* MgAu₂F₈ [C2/m], -3% (001) biaxial strain: r2SCAN+D3(BJ) largest Au–ligand distance in the first coordination shell 1.938 Å, relative change in the (001) interplanar spacing 1.751 %